Compound, Symmetry, Functional, Remark, Result
Tl2AlInSe4, No. 121, r2SCAN meta-GGA, -, unit cell volume 444.8 Å³; number of formula units Z 2
α-germanium(II) telluride, No. 160, r2SCAN+rVV10, -, "unit cell volume (hexagonal axes, Z = 3) 163.0 Å³"
CaCuF3, No. 10, PET-MAD-S 1.6 (machine-learned potential), -, unit cell volume 83.38 Å³; number of formula units Z 1
rhombohedral lanthanum aluminium oxide, No. 167, DFT (PBE), -, "unit cell volume (hexagonal axes, Z = 6) 334.8 Å³; volume per atom 11.16 Å³"
Ca5(BO3)3F, No. 8, optB86b-vdW, -, unit cell volume 452.2 Å³; number of atoms in the cell 36
MnFe2Ni, No. 123, DFT-LDA, doubtful, unit cell volume (Z = 1) 40.04 Å³
1T-VSe2, P-3m1, BEEF-vdW, -, unit cell volume 66.63 Å³; number of atoms in the cell 3
YInAl2N4, No. 82, r2SCAN meta-GGA, -, unit cell volume (Z = 2) 211.7 Å³
Mn2Pd9Br, No. 115, r2SCAN meta-GGA, -, unit cell volume 392.6 Å³; number of atoms in the cell 24
Ti7SiC8, No. 156, rev-vdW-DF2, -, unit cell volume (Z = 1) 188.7 Å³
PdCdIn4, No. 123, PET-OMat-S (machine-learned potential), -, unit cell volume 154.8 Å³; number of atoms in the cell 6
La6Mg2FeCo, No. 160, r2SCAN meta-GGA, -, "unit cell volume (hexagonal axes, Z = 3) 927.3 Å³"
NbSi2C3, No. 119, optB88-vdW, -, unit cell volume (Z = 2) 142.2 Å³
LiCr4Ga8, No. 139, r2SCAN meta-GGA, -, unit cell volume (Z = 2) 417.3 Å³; volume per atom 16.05 Å³
La2AgAuIn4, No. 38, DFT (PBEsol), -, unit cell volume 384.5 Å³; number of formula units Z 2
beta-uranic oxide, -, BLYP, it relaxed far from the starting structure, unit cell volume 686.4 Å³; number of formula units Z 10
Rb2NbCl6, Fm-3m, r2SCAN+rVV10, -, unit cell volume 985.3 Å³; number of formula units Z 4; volume per atom 27.37 Å³
Li4TbDy3Te8, No. 166, r2SCAN+rVV10, -, "unit cell volume (hexagonal axes, Z = 3) 1360 Å³; volume per atom 28.33 Å³"
ZrS3, P21/m, PBE0, -, unit cell volume (8 atoms) 181.0 Å³
InGa3AsBi3, Amm2, MACE-MPA-0 (machine-learned potential), -, unit cell volume 511.0 Å³; number of atoms in the cell 16
LiCeOsSi2, P4/nmm, r2SCAN meta-GGA, -, unit cell volume 180.3 Å³; number of formula units Z 2; volume per atom 18.03 Å³
cubic caesium lead bromide, -, DFT (PBEsol), -, unit cell volume 204.1 Å³; number of atoms in the cell 5
CTe2, Cmce, rVV10, -, unit cell volume (12 atoms) 394.8 Å³; volume per atom 32.90 Å³
Y4Fe4B3C, No. 107, r2SCAN meta-GGA, -, unit cell volume 374.7 Å³; number of formula units Z 2